Simulation summary

We ran r²SCAN on Mg2NaKSi4O10F2 (C2/m) and found that its ΔE(VB1–VB2) is 0.08 eV.
When GaAl3N2P2 (P3m1) is calculated with PET-MAD-S 1.6 (machine-learned potential), the ΔE_f is -0.64 eV/atom.
We ran r2SCAN+rVV10 on BiLa3S2 (P-3m1) and found that its G is 39.0 GPa, its elastic modulus is 99.4 GPa, its lateral contraction ratio ν is 0.27, its theoretical density is 6.67 g cm⁻³, its bulk modulus is 72.9 GPa and its A^U is 1.8.
We ran r2SCAN+rVV10 on CaLaRh (R-3m) and found that its Ca 3d partial density of states at the Fermi level per eV per Ca atom is 0.21, its La 5d partial density of states at the Fermi level per eV per La atom is 0.44, its La 4f partial density of states at the Fermi level per eV per La atom is 0.038 and its Rh 4d partial density of states at the Fermi level per eV per Rh atom is 0.076.
When the (001) surface of CsAlBr4 (Pnma) (ending in Br over Br and CsBr2, from the bulk band edges) is calculated with r2SCAN+rVV10, the conduction band minimum below the vacuum level is 2.53 eV.
When the zinc vacancy in Zn2SeS (P3m1) (site 1a at 0 0 0) is calculated with r2SCAN with HSE06 band edges, the ZPL (e⁻ capture at q = -1) is 1.77 eV, the relaxation energy E_rel (electron capture, initial charge -1) is 0.44 eV, the ⟨ħω⟩ (e⁻ capture, initial q = -1) is 21 meV, the HR factor S, lower limit (e⁻ capture, charge state -1) is 20.7, the classical electron capture barrier for charge state -1 is 1.01 eV and the vertical emission energy for radiative electron capture by the -1 state is 1.33 eV.
We ran r2SCAN+rVV10 on InSHSe (Cmc2_1) and found that its effective electron mass in the a direction is 0.30 m_0, its conduction-band effective mass along b is 0.39 m_0 and its electron m* (∥ c) is 0.43 m_0.
We ran r²SCAN on Ce2AmO6 (P-3m1) and found that its lightness in the CIE L*a*b* color space is 52, its a* value is 2, its CIELAB yellow-blue coordinate b* is -15 and its C*_ab is 15.